DFT results

[DFT-PBEsol] GaAl2P3 in C222: unit-cell volume (Z = 4) = 488.4 Å³
[DFT (r2SCAN)] In2Ga2AsP3 in R3m: unit-cell volume (hexagonal axes, 24 atoms) = 572.0 Å³
[DFT-PBEsol] HfWTiC in P-6m2: unit-cell volume = 118.4 Å³, number of formula units Z = 2
[DFT-PBEsol] Pt2Pd2GeSi3 in Pm: unit-cell volume = 120.8 Å³, number of formula units Z = 1
[DFT (r2SCAN)] NiP2 in P21/c: unit-cell volume = 243.4 Å³, number of atoms in the cell = 18
[DFT-PBEsol] Cr3Fe3Ir2N2 in Fmmm (remark: doubtful): unit-cell volume (40 atoms) = 423.0 Å³, volume per atom = 10.58 Å³
[DFT (r2SCAN)] Sc2Mn4Fe3C3 in C2/c: unit-cell volume (48 atoms) = 563.0 Å³, volume per atom = 11.73 Å³
[r2SCAN+rVV10] GeTe in Pnma: unit-cell volume = 226.8 Å³, number of formula units Z = 4